MS-PBEl gives HfTi₃P₂ [I4mm] a unit cell volume of 185.4 Å³ and a number of formula units Z of 2.
GGA-PBE gives Si₃C [P-4m2] a volume of the unit cell (4 atoms) of 59.47 Å³ and a volume per atom of 14.87 Å³.
r²SCAN predicts that Lu5In5Te8Se2 [R-3m] has a cell volume (hexagonal axes) of 1919 Å³ and a number of atoms in the cell of 60.
r²SCAN predicts that LuAlCO [P6₃mc] has a cell volume V (Z = 2) of 101.6 Å³.
MACE-MPA-0 (machine-learned potential) gives AgInTe2 [I-42d] a unit cell volume (Z = 4) of 561.5 Å³ and a volume per atom of 35.09 Å³.
GGA-PBEsol gives HfZr₂SnSe₈ [I-4] a volume of the conventional unit cell of 565.4 Å³, a number of atoms in the cell of 24 and a volume per atom of 23.56 Å³.
PET-OMat-S (machine-learned potential) predicts that LiNi2P2 [I4/mmm] has a conventional cell volume of 130.4 Å³ and a number of atoms in the cell of 10.
r²SCAN+rVV10 predicts that RbLi2TeI [I4mm] has a cell volume V (Z = 2) of 313.3 Å³.
r²SCAN gives Rb2PdF6 [Fm-3m] a cell volume V (Z = 4) of 617.5 Å³ and a volume per atom of 17.15 Å³.
HSE predicts that Tl8Ge5O14 [R-3c] has a volume of the unit cell (hexagonal axes) of 3313 Å³ and a number of atoms in the cell of 162.
SCAN+rVV10 gives Sn₂Ge₃Se₆ [C2] a unit cell volume (Z = 2) of 536.8 Å³.
HSE predicts that La₃Y₅O₁₂ [Pm] has a volume of the unit cell of 277.0 Å³ and a number of formula units Z of 1.
r²SCAN predicts that LiMnWCl6 [P312] has a cell volume (Z = 1) of 208.9 Å³.
r²SCAN predicts that Ni₆Pd [R-3] has a conventional cell volume (hexagonal axes) of 235.8 Å³ and a number of formula units Z of 3.
r²SCAN+rVV10 predicts that ScTe [P63/mmc] has a conventional cell volume (Z = 8) of 402.1 Å³ and a volume per atom of 25.13 Å³.
r²SCAN+rVV10 predicts that MgZrNi [P-62m] has a unit cell volume (9 atoms) of 153.8 Å³.
r²SCANh predicts that Ba₃Hf₂GeO₉ [R-3m] has a unit-cell volume (hexagonal axes) of 1894 Å³, a number of formula units Z of 9 and a volume per atom of 14.03 Å³.
r²SCAN+D3(BJ) predicts that ordered ZrS₁.₅Se₀.₅ [C2/m] has a unit cell volume of 578.1 Å³, a number of atoms in the cell of 24 and a volume per atom of 24.09 Å³.
r²SCAN predicts that Nb₃In₆Si [C2/m] has a unit-cell volume (Z = 12) of 2760 Å³ and a volume per atom of 23.00 Å³.
DFT-LDA gives MgSc₇Rh₂Ag₆ [I4mm] a unit cell volume (Z = 2) of 564.7 Å³.
r²SCAN predicts that PdNiSn4 [P4/mmm] has a cell volume (6 atoms) of 128.7 Å³ and a volume per atom of 21.45 Å³.
r²SCAN gives Ba2AuP [R3m] a cell volume V (hexagonal axes, Z = 3) of 441.3 Å³.
MACE-MPA-0 (machine-learned potential) predicts that ZrTiGe₂Si₂ [F222] has a unit cell volume of 386.8 Å³ and a number of atoms in the cell of 24.
SCAN+rVV10 predicts that WRu₂Ir [Cmcm] has a unit-cell volume of 221.2 Å³, a number of formula units Z of 4 and a volume per atom of 13.82 Å³.
r²SCAN+rVV10 predicts that Li₂AgAlAs₂ [I-42d] has a unit cell volume (24 atoms) of 430.6 Å³.
MACE-MPA-0 (machine-learned potential) predicts that GaScO₃ [R-3c] has a cell volume V (hexagonal axes) of 360.0 Å³ and a number of atoms in the cell of 30.
rev-vdW-DF2 predicts that SnSeS [P-4m2] has a unit-cell volume (Z = 2) of 165.0 Å³.
HSE predicts that Cd₄Ta₂O₉ [P-3c1] has a cell volume (30 atoms) of 391.2 Å³.
r²SCAN+rVV10 gives Zr₅Co [P4/mmm] a conventional cell volume of 122.9 Å³ and a number of atoms in the cell of 6.
r²SCAN gives ScCdSbTe [P6₃mc] a unit cell volume of 241.4 Å³ and a number of atoms in the cell of 8.
GGA-PBEsol predicts that CaF2-type nickel disilicide has a volume of the conventional unit cell (12 atoms) of 158.0 Å³ and a volume per atom of 13.17 Å³.
PET-OMat-S+D3(BJ) (machine-learned potential) gives SiPH₆F [R3m] a cell volume (hexagonal axes, Z = 3) of 374.0 Å³.